{"formula": "orthorhombic GeSe(100)/rhombohedral SrZrN₂(101̄4) heterojunction", "xc": "r²SCAN+rVV10 with HSE06 band edges", "valence-band edge of the film above that of the substrate [eV]": 0.14, "conduction-band edge of the film above that of the substrate [eV]": 0.33}
{"formula": "cubic SiGe(110)/cubic ZnS(110) heterojunction", "xc": "r²SCAN+rVV10 with HSE06 band edges", "valence-band edge of the film above that of the substrate [eV]": 2.25, "conduction-band edge of the film above that of the substrate [eV]": -0.147}
{"formula": "cubic SiGe(110)/orthorhombic CaZrO₃(100) heterojunction", "xc": "r²SCAN+rVV10 with HSE06 band edges", "valence-band edge of the film above that of the substrate [eV]": 4.13, "conduction-band edge of the film above that of the substrate [eV]": -0.50}
{"formula": "Fm-3m SrCl2(111) on Cmc21 Si2N2O(010)", "xc": "r²SCAN+rVV10 with HSE06 band edges", "valence-band edge of the film above that of the substrate [eV]": -0.171, "conduction-band edge of the film above that of the substrate [eV]": -0.175}
{"formula": "Pnnm OsAs2(010) on R3m InSe(0001)", "xc": "r²SCAN+rVV10 with HSE06 band edges", "valence-band edge of the film above that of the substrate [eV]": -0.0986, "conduction-band edge of the film above that of the substrate [eV]": 0.0315}
{"formula": "cubic Dy₂O₃(110)/zinc-blende ZnTe(110) heterojunction", "xc": "r²SCAN+rVV10 with HSE06 band edges", "remark": "4f levels left out", "valence-band edge of the film above that of the substrate [eV]": -1.54, "conduction-band edge of the film above that of the substrate [eV]": 1.92}
{"formula": "cubic K₂Pt(110)/cubic InP(110) heterojunction", "xc": "r²SCAN+rVV10 with HSE06 band edges", "valence-band edge of the film above that of the substrate [eV]": -0.400, "conduction-band edge of the film above that of the substrate [eV]": 0.0427}
{"formula": "orthorhombic BaI₂(001)/hexagonal MoTe₂(0001) heterojunction", "xc": "r²SCAN+rVV10 with HSE06 band edges", "valence-band edge of the film above that of the substrate [eV]": -0.583, "conduction-band edge of the film above that of the substrate [eV]": 2.11}
{"formula": "I-42d CdGeAs2(110) on P-4m2 InGaAs2(112) [zincblende (110)], fit 2", "xc": "r²SCAN+rVV10 with HSE06 band edges", "remark": "not checked against measurements", "valence-band edge of the film above that of the substrate [eV]": -0.03, "conduction-band edge of the film above that of the substrate [eV]": -0.13}
{"formula": "I-42d AgAlSe2(103) on I-42d AgAlS2(103)", "xc": "r²SCAN+rVV10 with dielectric-dependent hybrid r²SCAN band edges", "remark": "not checked against measurements", "valence-band edge of the film above that of the substrate [eV]": 0.65, "conduction-band edge of the film above that of the substrate [eV]": -0.37}
{"formula": "I4/mmm Tb2O2Te(101) on P3121 BaZnO2(10-10)", "xc": "r²SCAN+rVV10 with HSE06 band edges", "remark": "4f levels left out", "valence-band edge of the film above that of the substrate [eV]": 2.51, "conduction-band edge of the film above that of the substrate [eV]": 0.299}
{"formula": "Fm-3m MgO(100) on I4/mmm CaO2(001)", "xc": "r²SCAN+rVV10 with HSE06 band edges", "valence-band edge of the film above that of the substrate [eV]": 0.0812, "conduction-band edge of the film above that of the substrate [eV]": 1.66}